Q: What does DFT (LDA) give for Ti2Ag2CoCuAl2 (No. 115) (remark: without LO-TO splitting)?
A: The highest phonon wavenumber at q = 0 (without LO–TO splitting) is 310 cm-1.

Task: estimate the DFT-r2SCAN result for Ti5Sn (P-62m).
Answer: CIE L* 80, CIE a* -3, colour coordinate b* 3 and chroma (C*_ab) 4

Task: estimate the MACE-MPA-0 (machine-learned potential) result for Ba2SrIn3Ge3H3 (No. 146).
Answer: atomic volume 23 Å³/atom

Task: estimate the TASK result for CsZnP (P63/mmc).
Answer: calculated band gap E_g 1.6 eV

Task: estimate the HSEsol result for La2AcTaNb2O12 (No. 9).
Answer: magnetization M 0.0 Bohr magnetons per atom

Task: estimate the DFT-r2SCAN result for Sr2IrSn2 (No. 12).
Answer: unscreened free-electron (Drude) plasma energy 2.82 eV, lowest bare plasma energy over all polarisations 1.74 eV, lowest bulk plasmon energy 11.80 eV, percentage of solar radiation absorbed by an opaque slab 52 %, visible light transmission (VLT) through a 10 nm film 35 % and width of the hyperbolic frequency range 0.00 eV

Q: What does DFT-r2SCAN give for a N interstitial in Zr3PbO (No. 63) (remark: with one O atom pushed out of its site)?
A: The relaxation volume of one N interstitial is 6.9 Å³.

Task: estimate the DFT-PBEsol result for Ba2Sc8Ni7Sb8S2 (No. 115).
Answer: bulk modulus 88 GPa

Task: estimate the DFT-r2SCAN result for BaNi2Rh (No. 160).
Answer: T_N 282 K, mean-field critical temperature 415 K, Weiss temperature 368 K, bandwidth of spin-wave excitations 833 meV and spin-wave velocity along the fastest direction 24 km/s

Q: What does r²SCAN+U give for Cs3FeO3 (No. 14)?
A: The hole effective mass at 13 degrees from the direction perpendicular to the bc plane is 29 m_0.

Task: estimate the DFT-r2SCAN result for In7RhGeO8 (No. 216).
Answer: ε_∞ 6.72, phonon contribution to the static permittivity 9.78, optical index n 2.59, Δn 0.000, reflectivity below the band gap 0.197 and electronic part of the polarisability (α_el) 40.9 Å³ per formula unit

Task: estimate the HSE06+D3 result for BiSbS3 (No. 62).
Answer: calculated E_g^dir 1.62 eV, density ρ 6.09 g/cm^3 and energy relative to competing phases 2 meV atom⁻¹

Q: What does r²SCAN+U give for BaMgVF6 (No. 163)?
A: The average Bader volume of Ba is 26.1 Å³, the average Bader volume of Mg is 4.5 Å³, the average Bader volume of V is 10.6 Å³ and the average Bader volume of F is 16.3 Å³.

Q: What does r²SCAN + spin-orbit coupling give for holes in CuHg2AlSe4 (I-4) (remark: The undoped crystal's own electrons and holes change the coefficient by 10 μV/K or more up to 10¹⁸ per cm³ at 300 K, up to 10¹⁹ at 600 K and up to 10²⁰ at 900 K, and the second set's often at heavier doping and lower temperature too. Those values, of which some even have their sign reversed, hang on the gap, and on giving electrons and holes the same relaxation time. r2SCAN usually makes a gap too narrow. HSE06 gives these bands a gap of 0.82 eV)?
A: The S (300 K, doping 1e+18 cm⁻³) is 229 uV/K, the S (300 K, doping 1e+19 cm⁻³) is 354 uV/K, the S (300 K, doping 1e+20 cm⁻³) is 188 uV/K and the S (300 K, doping 1e+21 cm⁻³) is 77 uV/K.

Task: estimate the r²SCAN shifted to the HSE06 gap result for langasite-type Ba3Ga3TaSi2O14.
Answer: ordinary refractive index at 589 nm 1.80 and refractive index at 589 nm for light polarized along c 1.83

Q: What does DFT-r2SCAN give for Y3Au2Si3 (No. 63)?
A: The absolute local spin moment on Y including SOC is 0.13 Bohr magnetons and the total spin magnetization with SOC is 1.05 μB per formula unit.

Q: What does r²SCAN + spin-orbit coupling give for n-type carriers in Th2B2C3 (No. 58) (remark: The undoped crystal's own electrons and holes change the coefficient by 10 μV/K or more up to 10²¹ per cm³ at 300 K, up to 10²¹ at 600 K and up to 10²¹ at 900 K, and the second set's often at heavier doping and lower temperature too. Those values hang on the overlap, and on giving electrons and holes the same relaxation time. r2SCAN can close a real gap. HSE06 gives these bands no gap)?
A: The S (300 K, doping 1e+18 cm⁻³) is -18 uV/K, the S (300 K, doping 1e+19 cm⁻³) is -18 uV/K, the S (300 K, doping 1e+20 cm⁻³) is -18 uV/K and the S (300 K, doping 1e+21 cm⁻³) is -15 uV/K.

Q: What does DFT-PBEsol give for La3Sb2Te (No. 164)?
A: The single-crystal elastic constant C33 is 79.98 GPa, the single-crystal elastic constant C44 is 50.88 GPa, the Poisson's ratio from the Hill-averaged bulk and shear moduli is 0.275, the longitudinal wave velocity of the polycrystalline aggregate is 3.914 km/s, the polycrystalline transverse sound velocity is 2.182 km/s and the Debye temperature from elastic constants is 224.8 K.

Q: What does r²SCAN+U give for Sr2MnCmO6 (P21/c)?
A: The ħω_p is 2.26 eV, the Fermi velocity v_F (rms) is 2.90 ×10⁵ m/s, the product of resistivity and mean free path is 29.5 ×10⁻¹⁶ Ω m², the lowest Drude plasma frequency is 2.21 eV, the largest intraband plasma frequency is 2.32 eV and the product of bulk resistivity and mean free path (ρ_0λ) along the optimal axis is 28.6 ×10⁻¹⁶ Ω m².

Q: What does DFT-HSE06 give for a vacancy of O next to a vacancy of Si in Si2N2O (Cmc21)?
A: The (-/0) defect level above the top of the valence band is 2.32 eV, the (-/0) defect level below the bottom of the conduction band is 4.29 eV, the (2-/-) defect level above the top of the valence band is 3.12 eV and the (2-/-) defect level below the bottom of the conduction band is 3.48 eV.

Task: estimate the DFT-r2SCAN result for an IrSi contact to Si (111), with Y segregated at the interface.
Answer: areal energy density of the interface 0.23 J m-2

Task: estimate the DFT-r2SCAN result for alpha-Si3N4.
Answer: peak electromechanical coupling k² of the shear thickness mode 0.1 %, maximum e_31,f of a clamped film 0.10 C m⁻² and max. energy harvesting FoM 0.2 GPa

Q: What does DFT-r2SCAN give for Y3Ir2PdSn3 (No. 189)?
A: The unscreened free-electron (Drude) plasma energy is 3.73 eV, the lowest bare plasma energy over all polarisations is 2.59 eV, the lowest bulk plasmon energy is 14.45 eV, the percentage of solar radiation absorbed by an opaque slab is 47 %, the visible light transmission (VLT) through a 10 nm film is 28 % and the width of the hyperbolic frequency range is 0.00 eV.

Q: What does r²SCAN with HSE06 band edges give for Al on Si's site in Na2MgSi5O12 (P2/c) (site 2f at 0.5 0.85 0.25, in the growth that favours it most) (remark: further charges may be stable)?
A: The defect formation enthalpy with the Fermi energy at midgap is -1.04 eV.

Q: What does r²SCAN+rVV10 give for Hg3PaS2Cl6 (No. 12)?
A: The absolute local spin moment on Pa including SOC is 0.73 Bohr magnetons and the total spin magnetization with SOC is 0.83 μB per formula unit.

Q: What does DD-RSH-CAM give for a S-on-B antisite in CaB4S7 (No. 31) (at (0.12, 0.67, 0.37) on the 4b Wyckoff position) (remark: further charges may be stable)?
A: The (+/3+) defect level above the top of the valence band is 0.79 eV, the (+/3+) defect level below the bottom of the conduction band is 3.39 eV, the (0/+) defect level above the top of the valence band is 1.58 eV, the (0/+) defect level below the bottom of the conduction band is 2.60 eV, the (-/0) defect level above the top of the valence band is 1.79 eV and the (-/0) defect level below the bottom of the conduction band is 2.40 eV.

Task: estimate the r²SCAN+D3(BJ) result for InAlO3 (No. 36).
Answer: formation energy per atom -2.5 eV/atom

Q: What does DFT-r2SCAN give for La2YAg2Al7 (No. 166)?
A: The C11 is 143 GPa, the C12 is 40.5 GPa, the C13 is 52.7 GPa, the C33 is 159 GPa, the C44 is 52.5 GPa and the C14 is -5.4 GPa.

Task: estimate the DFT-r2SCAN result for ZrTiN (C2/m).
Answer: Young's modulus 196 GPa, Poisson's ratio ν 0.30, density ρ 5.89 g/cm^3 and bulk modulus −V(∂P/∂V) 165 GPa

Task: estimate the DFT-r2SCAN result for LiIrAg2H6 (No. 164).
Answer: electron DOS mass m_de 1.1 m_0, N_c at 300 K 2.9e+19 cm⁻³, energy separation between the two lowest conduction bands 1.29 eV, effective hole mass 0.75 m_0, effective hole mass for density of states calculations 1.3 m_0 and effective density of states at the valence band edge at 300 K 3.5e+19 cm⁻³

Task: estimate the DFT-PBEsol result for LaOsGe3 (I4mm).
Answer: softest optical mode frequency at q = 0 (negative if unstable) 96.15 cm-1

Task: estimate the r²SCAN+SOC result for a neutral N interstitial in Pt2Cu3 (No. 6) (30-site supercell).
Answer: electronic DOS in a window of about ±0.4 eV centered on the Fermi energy 0.519 states/eV per atom